Computed values

We ran PBEsol on monoclinic Hf1 N6 Nb2 Ti2 Zr1 (No. 5) and found that its cell volume V is 252.1 Å³, its number of formula units Z is 2 and its volume per atom is 10.51 Å³.